Simulation summary

| Compound | Space group | Functional | Remark | Top optical phonon [cm⁻¹] |
|---|---|---|---|---|
| ZnIn3AsS4 | P1 | hybrid DFT (HSE06) | without LO-TO splitting | 324 |